DFT results

crystal & theory & remark & result \\
\hline
TiIr$_{3}$ (110) [Pm$\bar{3}$m]/ZnF$_{2}$ (110) [P4$_{2}$/mnm] interface & r²SCAN+rVV10 & this method failed a lab check: work of separation & ideal work of separation 1.19 J m⁻² \\
Pa-3 SrN2O6(110) on I-42d CuAlTe2(110) & r²SCAN+rVV10 & - & ideal work of separation 0.329 J m⁻²; shortest interfacial contact distance 1.89 Å; potential step due to the interface dipole -0.959 eV \\